Computed values

## PtAu6In [Amm2]
DFT (r2SCAN) results
R at λ = 450 nm: 53 %
R at λ = 550 nm: 63 %
R at λ = 633 nm: 71 %
R at λ = 650 nm: 72 %